Simulation summary

La2Pd4SnSi3 (P-4m2)
functional: r2SCAN meta-GGA
⟨V_Bader⟩(La): 21.2 Å³
⟨V_Bader⟩(Pd): 20.5 Å³
⟨V_Bader⟩(Sn): 19.9 Å³
⟨V_Bader⟩(Si): 16.6 Å³